Simulation summary

When ZnLa2Ge2 (C2/m) is calculated with r2SCAN, the N_5d(EF) of La in states/(eV·La atom) is 0.76, the N_4f(EF) of La in states/(eV·La atom) is 0.061, the N_3d(EF) of Zn in states/(eV·Zn atom) is 0.009, the N_4s(EF) of Ge in states/(eV·Ge atom) is 0.009 and the N_4p(EF) of Ge in states/(eV·Ge atom) is 0.13.